First-principles data

According to r2SCAN+rVV10, dysprosium oxide chloride [R-3m, #166] has a bulk modulus of 45 GPa.

At the r2SCAN level, thortveitite-type magnesium diarsenate shows a calculated smallest valence-to-conduction band separation at the same k-point of 4.31 eV.

According to r2SCAN, Ta2WMoC3 [R3m, #160] (spin-restricted) has a shear modulus of elasticity of 168 GPa and a Young's modulus (Y) of 429 GPa.

According to PBEsol, La4Pt3O10 [I4/mmm, #139] has a calculated E_gap of 0.00 eV.

According to r2SCAN, CuHf4N3 [R-3m, #166] has a net magnetization of 0.00 μB/atom.

At the derived from HSE06 and from r2SCAN's bands fitted to HSE06's (with spin-orbit coupling) level, BaMgCdAs2 [P3m1, #156] (temperature: 300, bands: hse06, carriers: electrons, doping: 19) shows a calculated Eg (with SOC) of 1.17 eV.

According to PBE, MgAu3Ga2 [P-3m1] has a net magnetization of 0.00 μB/atom.

According to r2SCAN+rVV10, MnInCl3 [R-3, #148] has a crystal density of 3.33 g cm⁻³, an energy relative to the most stable decomposition products of 45 meV atom⁻¹ and an E_coh per atom of 3.38 eV per atom.